We ran r2SCAN on NiCsF4 (space group #55) and found that its cell volume (12 atoms) is 184.3 Å³. When HfSnS2Se2 (space group P3m1) is calculated with PET-OMat-S+D3(BJ) (machine-learned potential), the cell volume is 141.3 Å³ and the number of atoms in the cell is 6. We ran r2SCAN on VSi (space group P213) and found that its cell volume is 104.6 Å³ and its number of atoms in the cell is 8. We ran PBE on GaIn10Ge (space group #5) and found that its cell volume (24 atoms) is 630.1 Å³. When Sr3GeS4 (space group #31) is calculated with r2SCAN+rVV10, the cell volume (Z = 2) is 421.4 Å³. When AlGe2I7 (space group #157) is calculated with r2SCAN+D4, the cell volume (Z = 1) is 487.9 Å³. When Al2ScB3N6 (space group #38) is calculated with PBE+D3(BJ), the cell volume is 222.7 Å³ and the number of formula units Z is 2. When RbKCdO2 (space group I4mm) is calculated with r2SCAN, the cell volume is 229.9 Å³ and the number of formula units Z is 2.